DFT results

Formula  Method  Ideal work of separation (W_sep) [J/m²]  Shortest distance across the interface [Å]  Work function difference (Nb minus PtIn2) [eV]
Im-3m Nb(110) on Fm-3m PtIn2(110), fit 3  r2SCAN+rVV10  3.44  2.75  0.337